Computed values

r²SCAN gives Ta4Pd5Pt (space group Cmmm, no. 65) a formation enthalpy of -0.40 eV/atom.

OFR2 gives ZnAlBSe4 (space group I-4, no. 82) a formation enthalpy of -0.59 eV/atom.

r²SCAN gives ZrCo3As2 (space group C2/m, no. 12) a formation enthalpy of -0.46 eV/atom.

HSE gives CdMg3S2Te2 (space group Pm, no. 6) a formation enthalpy of -1.08 eV/atom.

r²SCAN predicts that Cd5BeS3Te3 (space group Cm, no. 8) has a formation enthalpy of -0.66 eV/atom.

r²SCAN predicts that Fe2Co3 (space group I4/mmm, no. 139) has a formation enthalpy of -0.18 eV/atom.

r²SCAN predicts that NbPdSi (space group Pnma, no. 62) has a formation enthalpy of -0.71 eV/atom.

r²SCAN gives Ti4Ni3Pt3 (space group C2/m, no. 12) (superlattice with a 2 + 2 repeat) a formation enthalpy of -0.70 eV/atom.

r²SCAN predicts that SrCuTeO5 (space group C2/c) has a formation enthalpy of -1.61 eV/atom.

PET-OMat-S (machine-learned potential) predicts that Ca2CdZn3Se6 (space group P3m1) has a formation enthalpy of -0.98 eV/atom.

r²SCAN gives CsEu(SO4)2 (space group P-3, no. 147) a formation enthalpy of -2.11 eV/atom.

r²SCAN+U predicts that LiNiTiO4 (space group C2/c, no. 15) has a formation enthalpy of -2.25 eV/atom.

HSE predicts that FrRbNaSb (space group P-3m1, no. 164) has a formation enthalpy of -0.44 eV/atom.

GGA-PBEsol predicts that V2Ir3Cd (space group P4/mmm, no. 123) has a formation enthalpy of -0.34 eV/atom.

r²SCAN+rVV10 gives LiTl2CuTe2 (space group Ibam, no. 72) a formation enthalpy of -0.44 eV/atom.

r²SCAN+rVV10 predicts that SrCePd2Sb2 (space group P-3m1, no. 164) has a formation enthalpy of -1.09 eV/atom.